{"compound": "MoN₄Nb₂Zr", "space_group": "Cm", "method": "DFT (PBE)", "cell volume (16 atoms) [Å³]": 176.9, "volume per atom [Å³]": 11.06}